RbCuSb₂Se₃S in Cmcm; r2SCAN+rVV10; bulk modulus: 44 GPa
Hf2ZrTiN4 in P4mm; SevenNet-l3i5 (machine-learned potential); bulk modulus: 260 GPa
YMgSn in I4/mmm; r2SCAN; bulk modulus: 62 GPa
Li₂AuSb in F4̄3m; r2SCAN+rVV10; bulk modulus: 64 GPa